First-principles data

When Cl on O's site next to Li on Ga's site in beta-Ga2O3 (C2/m) is calculated with r²SCAN (remark: the host may rearrange around Cl_O–Li_Ga(+2)), the pair binding energy (Cl(O) (q = +1) + Li(Ga) (q = +1) -> (Cl(O)–Li(Ga)) (q = +2), positive means attraction) is 0.55 eV.
We ran r2SCAN + SOC on triclinic C₇H₁₂Li₂O₁₁S (P1̄) and found that its magnitude of the valence-band spin splitting is 0.00 meV, its spin-splitting coefficient α_VB is 0.00 eV Å, its energy separation of the spin-split conduction bands is 0.00 meV and its conduction band spin splitting parameter α_c is 0.00 eV Å.
We ran vdW-DF2 on tetragonal U₂O₂Te (101) (I4/mmm) (3.7 Å slab) and found that its maximum site-projected spin moment is 2.672 μB.
When ZrNi2Ga4 (Pnma) is calculated with r²SCAN, the Drude plasma frequency is 3.64 eV, the RMS Fermi velocity is 4.25 ×10⁵ m/s, the λ × ρ_0 is 17.2 ×10⁻¹⁶ Ω m², the smallest principal plasma frequency is 1.41 eV, the highest plasma frequency ω_p in any direction is 5.30 eV and the ρ_0λ along the best axis is 8.47 ×10⁻¹⁶ Ω m².
When tetragonal TaVAl₂ (P4/mmm) is calculated with r²SCAN, the optical dielectric constant (real part, 633 nm) is -6.6 and the imaginary part of the dielectric function at 633 nm is 19.
We ran r2SCAN+rVV10 on triclinic C₁₄H₁₂MnNO₃ (P1̄) and found that its N 2p orbital occupancy per atom is 3.0, its band center ε_2p − E_VBM of occupied N states is -4.44 eV, its H 1s orbital occupancy per atom is 0.7, its band center ε_1s − E_VBM of occupied H states is -5.66 eV, its Mn 3d orbital occupancy per atom is 5.9 and its band center ε_3d − E_VBM of occupied Mn states is -1.55 eV.
When Srᵢ in trigonal BaSr₂O₃ (P3̄m1) (growth conditions most conducive to defect formation) is calculated with r2SCAN with HSE06 band edges (remark: further charges may be stable), the charge-state 0 formation energy (E_F at the VB maximum) is 6.13 eV.
We ran r2SCAN+D3(BJ) on monoclinic SnPtS₂Se₂ (C2/m) (uniaxially strained by -1.6% along [001]) (remark: without LO-TO splitting) and found that its top zone-centre optical mode is 334 cm-1.
When PmO(OH) (P21/m) is calculated with HSE (remark: 4f levels left out), the computed band gap is 5.42 eV.
We ran r²SCAN on orthorhombic BiGaO₃ (Pmc2₁) and found that its cell volume per atom is 12.9 Å^3/atom.
We ran r²SCAN on orthorhombic LiCuP₃O₉ (P2₁2₁2₁) and found that its formation energy relative to the convex hull is 0.0 meV/atom, its cohesion energy is 5.10 eV atom⁻¹ and its mass density is 3.31 g cm⁻³.
When amorphous Si₀.₅₈Y₀.₃₇Al₀.₀₅OxNy (N/(N+O) = 0.15) is calculated with r2SCAN+rVV10 (remark: a learned potential made the glass), the κ_min (Cahill-Pohl, 300 K) is 1.1 W m⁻¹ K⁻¹, the high-temperature minimum thermal conductivity (Cahill model) is 1.3 W m⁻¹ K⁻¹, the longitudinal wave velocity is 6.15 km s⁻¹ and the transverse sound speed c_T is 3.29 km s⁻¹.
We ran r2SCAN shifted to the HSE06 gap on Fr2AmO4 (I4/mmm) and found that its computed energy difference ΔE (absorption onset minus band gap) is 0.16 eV, its direct absorption onset at α = 10 μm⁻¹ is 2.20 eV and its ideal solar cell efficiency for a 0.5 μm thick absorber with direct absorption only is 23.7 %.
When orthorhombic Rb₃BiBr₆ (Pnma) is calculated with r2SCAN+rVV10, the computed direct band gap is 3.58 eV and the computed fundamental gap including spin–orbit effects is 2.64 eV.
We ran r²SCAN on cubic double perovskite Ba₂CaOsO₆ and found that its ΔH_f is -2.53 eV atom⁻¹.
When Cl(As) in zincblende GaAs is calculated with DD-RSH-CAM, the charge-state transition level (0/+2) referenced to the VBM is 1.22 eV and the charge-state transition level (0/+2) under the CBM is 0.31 eV.
We ran r2SCAN+U on CoSn3(PO4)4 (Pm) and found that its cell volume per atom is 12.8 Å^3/atom.
We ran GGA-PBEsol on cubic BaTiSe₃ (Pm3̄m) and found that its cell volume per atom is 24.8 Å^3/atom.
We ran a fit to the RPA's screening (on r2SCAN's bands) on BeGeAs2 (I-42d) and found that its inverse screening length μ is 1.23 Å⁻¹.
When the (10-10) surface of Dy2Co7B3 (P6/mmm) (ending in Dy4Co4 over CoB3 and, on the other side, ending in CoB3 over 8 Co) is calculated with r²SCAN, the average surface energy is 2.41 J/m2 and the directionally averaged mean tensile surface stress f is 1.3 N/m.
When monoclinic Ag₂RuF₈ (C2/m) is calculated with r²SCAN, the Ag 4d partial density of states at the Fermi level per eV per Ag atom is 0.35, the Ru 4d partial density of states at the Fermi level per eV per Ru atom is 0.018 and the F 2p partial density of states at the Fermi level per eV per F atom is 0.040.
We ran r2SCAN+U on monoclinic La₂MnO₅ (P2₁/c) and found that its m_e* is 0.89 m_e.
When monoclinic C₆H₁₆N₄O₆ (P2₁/c) is calculated with r2SCAN+rVV10, the m_e* is 28.00 m_e.
When holes in pyrochlore Y2Hf2O7 (Fd-3m) is calculated with r2SCAN + SOC, the maximum power factor divided by relaxation time at 300 K is 22 ×10¹⁰ W/(m K² s), the maximum power factor divided by relaxation time at 600 K is 40 ×10¹⁰ W/(m K² s) and the maximum power factor divided by relaxation time at 900 K is 44 ×10¹⁰ W/(m K² s).
When tetragonal Fr₂SeI₄ (I4/mmm) is calculated with r2SCAN+rVV10 shifted to the HSE06 gap, the refractive index extrapolated to infinite wavelength is 2.12, the electronic dielectric constant is 4.48, the real refractive index (589 nm) is 2.33, the Δn(λ → ∞) is 0.563, the birefringence (λ = 589 nm) is 0.805 and the direct absorption onset at α = 1 μm⁻¹ is 2.94 eV.
We ran MACE-MPA-0 (machine-learned potential) on tetragonal Co₂HfGa (P4/mmm) (+1.5% (001) biaxial strain) and found that its cell volume per atom is 13.8 Å^3/atom.
When trigonal PbAg₂Se₂ (P3̄m1) is calculated with r²SCAN (remark: without LO-TO splitting), the top zone-centre optical mode is 162 cm-1.
When CdCo2O4 (Fd-3m) is calculated with HSE, the computed direct band gap is 3.87 eV.
We ran r²SCAN on La2NiRh (P21/m) and found that its D(E_F) is 0.60 per eV per atom.
We ran r²SCAN on Pr6MoO12 (R-3) and found that its effective mass of holes in the a–b plane is 2.9 m_e and its c-axis hole effective mass is 9.9 m_e.
We ran HSE on orthorhombic YCrS₃ (Pnma) and found that its computed band gap is 1.69 eV.
We ran HSE on electrons trapped by the film itself in amorphous Y₀.₄O₀.₆ (remark: this method failed its lab check; a learned potential made the glass) and found that its σ[ε(0/-1)] over sites, level referenced to the VBM is 0.13 eV, its σ[ε(-1/-2)] over sites, level referenced to the VBM is 0.24 eV and its σ[ε(0/-2)] over sites, level referenced to the VBM is 0.16 eV.